formula & symmetry & functional & colour CIELAB (L*) & colour CIELAB (a*) & colour CIELAB (b*) & colour CIELAB (C*) \\
\hline
Y3RuIr2In2Sn & Amm2, #38 & r2SCAN & 74 & 6 & -3 & 6 \\
Sc3Ru2Ga & P4/mmm & r2SCAN & 74 & 0.00 & 3 & 3 \\